First-principles data

| Crystal | Space group | Case | Method | Remark | Result | experiment |
|---|---|---|---|---|---|---|
| cubic GaSb (110)/cubic AlSb (110) junction | - | - | r2SCAN+rVV10 | this method missed its lab check | conduction band offset E<sub>c</sub>(film) − E<sub>c</sub>(substrate) -0.53 eV | the interface of GaSb with AlSb: conduction band offset = 0.487 eV (AlSb's edge is the higher, 300 K) |
| Hf2GeN | P63/mmc | +1.2% biaxial strain in the (0001) plane | rev-vdW-DF2 | - | DOS within ~0.2 eV of E<sub>F</sub> 0.367 states/eV per atom; average in-plane stress (tensile positive) 2.196 GPa | - |
| barium strontium oxide Ba<sub>3</sub>Sr<sub>4</sub>O<sub>7</sub> | Immm | O vacancy (V<sub>O</sub>), crystallographic position 4j, x/a = 0.5, y/b = 0, z/c = 0.07 | HSE06 | further charges may be stable | (2+/+) CTL above the VBM 2.27 eV; (2+/+) CTL below the CBM 1.59 eV; (+/0) CTL above the VBM 3.69 eV; (+/0) CTL below the CBM 0.16 eV | - |
| vanadium monoxide | Pmmn | - | r2SCAN+U | - | one-dimensional rms displacement of V atoms at 298 K 0.059 Å; one-dimensional rms displacement of O atoms at 298 K 0.067 Å | - |
| hafnium titanium silicide Hf<sub>2</sub>Ti<sub>3</sub>Si<sub>4</sub> | P2<sub>1</sub>/c | - | r²SCAN | - | lightness in the CIE L*a*b* color space 75; CIELAB a* -1; CIELAB b* 3; chroma (C*<sub>ab</sub>) 3 | - |
| rubidium yttrium sulfide RbYS<sub>2</sub> | P6<sub>3</sub>/mmc | - | SOGGA | - | min. optical phonon freq. at Γ (imag. as negative) 48.01 cm^-1 | - |
| LiSeH | Ama2 | - | r2SCAN shifted to the HSE06 gap | - | optical absorption edge at 1 μm⁻¹ (direct transitions only) 3.95 eV; calculated absorption edge offset above E<sub>g</sub> 0.18 eV; optical absorption edge at 10 μm⁻¹ (direct transitions only) 5.93 eV; optical absorption coefficient for vertical transitions at a wavelength of 589 nm 0.00 per μm; limiting efficiency of a 0.5-micrometre-thick solar cell based on the direct absorption spectrum 0.2 % | - |
| silver gallium sulfide | R3m | - | LDA | - | electron band mass 0.30 mₑ | - |